Within r2SCAN meta-GGA, an Al1 Se3 Si1(0001) slab [R-3] is found to have a surface formation energy of 0.0 J m⁻².
Within r2SCAN meta-GGA, an Ag2 Zr1(11-22) slab [P6/mmm] is found to have a surface formation energy of 1.5 J m⁻².
The (2-11) surface of C10H17 [P-1] was studied in r2SCAN+rVV10, where its surface formation energy equals 0.1 J m⁻².
Within SevenNet-0 (machine-learned potential), a Ga1 Ni1 V4(010) slab [Cmmm] (film thickness 18.6 Å) is found to have a surface formation energy of 3.2 J m⁻².